{"compound": "YIrF6", "space_group": "R-3, No. 148", "method": "r²SCAN", "m_h (∥ ab) [m0]": 21, "hole effective mass along [001] [m0]": 8.4}
{"compound": "Tl2MoSCl5", "space_group": "I4mm, No. 107", "method": "r²SCAN+U+rVV10", "m_h (∥ ab) [m0]": 2.5, "hole effective mass along [001] [m0]": 1.0}
{"compound": "NiGa2VO6", "space_group": "C2/c, No. 15", "method": "r²SCAN+U", "hole effective mass m_h* at 26° to the [10−1] axis [m0]": 32}
{"compound": "K2NaScBi2", "space_group": "Ibam, No. 72", "method": "r²SCAN+rVV10", "hole effective mass along [001] [m0]": 0.54, "hole effective mass along the a axis [m0]": 1.1, "m_h* (∥ b) [m0]": 28}
{"compound": "Yb2CoRhO6", "space_group": "C2/m, No. 12", "method": "r²SCAN+U", "hole eff. mass (6° from bc-plane normal) [m0]": 2.6, "m_h* (∥ b) [m0]": 6.6, "effective mass of holes at 6° to the c-axis [m0]": 14}
{"compound": "BaB4O7", "space_group": "Pnma", "method": "r²SCAN", "m_h* (∥ b) [m0]": 2.0, "hole effective mass along [001] [m0]": 6.6, "hole effective mass along the a axis [m0]": 41}
{"compound": "FrAmI3", "space_group": "Cmcm, No. 63", "method": "r²SCAN+rVV10", "hole effective mass along the a axis [m0]": 2.6, "hole effective mass along [001] [m0]": 5.2, "m_h* (∥ b) [m0]": 25}
{"compound": "C16H14O6", "space_group": "Pba2, No. 32", "method": "r²SCAN+rVV10", "m_h* (∥ b) [m0]": 9.2, "hole effective mass along the a axis [m0]": 14, "hole effective mass along [001] [m0]": 14}
{"compound": "LiPa2TaO8", "space_group": "Cmmm, No. 65", "method": "r²SCAN", "m_h* (∥ b) [m0]": 0.75, "hole effective mass along [001] [m0]": 4.3, "hole effective mass along the a axis [m0]": 18}
{"compound": "NaLaSiO4", "space_group": "Pnma, No. 62", "method": "r²SCAN", "hole effective mass along [001] [m0]": 2.3, "m_h* (∥ b) [m0]": 3.0, "hole effective mass along the a axis [m0]": 7.6}
{"compound": "BaAg2SnSeS3", "space_group": "P1", "method": "r²SCAN+rVV10", "hole eff. mass (22° from ab-plane normal) [m0]": 0.34, "hole effective mass m_h* at 22° to the [1−10] axis [m0]": 0.40, "hole effective mass m_h* at 6° to the [110] axis [m0]": 0.81}
{"compound": "NbSeSCl2", "space_group": "P-1", "method": "r²SCAN+rVV10", "effective mass of holes at 3° to the c-axis [m0]": 1.2, "hole effective mass m_h* at 24° from the b* axis [m0]": 4.8, "hole effective mass perpendicular to the bc plane [m0]": 11}
{"compound": "Ga4SnSe7", "space_group": "Pc, No. 7", "method": "r²SCAN+rVV10", "m_h* (∥ b) [m0]": 1.4, "hole effective mass at 21 degrees from the crystallographic a direction [m0]": 1.4, "hole effective mass m_h* at 4° to the [101] axis [m0]": 7.6}
{"compound": "Tb3NTe3", "space_group": "P21/c", "method": "r²SCAN+rVV10", "hole effective mass m_h* at 11° to the [101] axis [m0]": 0.23, "hole effective mass m_h* at 7° to the [10−1] axis [m0]": 0.76, "m_h* (∥ b) [m0]": 1.0}
{"compound": "Mg2NiO4", "space_group": "Imma", "method": "r²SCAN+U", "m_h* (∥ b) [m0]": 1.1, "hole effective mass along [001] [m0]": 3.5}
{"compound": "Li3Y2NpTe6", "space_group": "C2/m", "method": "r²SCAN+rVV10", "hole eff. mass (8° from bc-plane normal) [m0]": 0.38, "m_h* (∥ b) [m0]": 1.2, "effective mass of holes at 8° to the c-axis [m0]": 1.5}
{"compound": "diamminecadmium chloride", "space_group": "C2/m, No. 12", "method": "r²SCAN+rVV10", "hole effective mass m_h* at 14° to the [101] axis [m0]": 1.6, "m_h* (∥ b) [m0]": 1.8, "hole effective mass m_h* at 25° to the [10−1] axis [m0]": 3.3}
{"compound": "K8H3Br4Cl", "space_group": "R-3m, No. 166", "method": "r²SCAN+rVV10", "m_h (∥ ab) [m0]": 22}
{"compound": "CsScP2Se3S4", "space_group": "C2, No. 5", "method": "r²SCAN+rVV10", "hole effective mass m_h* at 21° to the [10−1] axis [m0]": 1.8, "hole effective mass m_h* at 5° to the [101] axis [m0]": 3.8, "m_h* (∥ b) [m0]": 3.9}
{"compound": "C2H7N", "space_group": "P2_1/c, No. 14", "method": "r²SCAN+rVV10", "m_h* (∥ b) [m0]": 6.0, "hole eff. mass (5° from bc-plane normal) [m0]": 9.0, "effective mass of holes at 5° to the c-axis [m0]": 29}
{"compound": "Mn3O2F4", "space_group": "Pmn2_1, No. 31", "method": "r²SCAN+U", "m_h* (∥ b) [m0]": 3.1, "hole effective mass along [001] [m0]": 3.8, "hole effective mass along the a axis [m0]": 3.8}
{"compound": "CuZn2(PO4)2", "space_group": "P-1, No. 2", "method": "r²SCAN", "hole effective mass at 5 degrees from the crystallographic a direction [m0]": 2.5, "hole eff. mass (6° from ab-plane normal) [m0]": 5.6, "hole effective mass m_h* at 16° from the b* axis [m0]": 14}
{"compound": "Cs2NbIBr5", "space_group": "I4mm, No. 107", "method": "r²SCAN+rVV10", "m_h (∥ ab) [m0]": 2.0, "hole effective mass along [001] [m0]": 1.6}
{"compound": "LaCuZnP2", "space_group": "P3m1", "method": "r²SCAN", "m_h (∥ ab) [m0]": 0.32, "hole effective mass along [001] [m0]": 0.67}